Computed values

| Compound | Symmetry | Theory | Absorption cross section per unit volume of a small sphere in water from 400 to 700 nm [μm²/μm³] | Absorption cross section per unit volume of a small sphere in water from 700 to 1350 nm [μm²/μm³] |
|---|---|---|---|---|
| YRu4P3 | No. 123 | r2SCAN | 15 | 8.5 |
| Sc2ZnC | No. 194 | r2SCAN | 20 | 8.8 |
| Ni2Cu3Ga | No. 63 | r2SCAN | 19 | 4.4 |
| YMgPd5As2 | No. 123 | r2SCAN | 20 | 4.0 |
| Hf4ZnGe | No. 124 | r2SCAN | 16 | 6.2 |
| Ni4Pd5Cu | No. 123 | r2SCAN | 17 | 3.3 |
| Ti2AuGa2 | P4/mbm | r2SCAN | 13 | 5.0 |
| Mg7In2Ga2 | No. 12 | r2SCAN | 6.9 | 1.8 |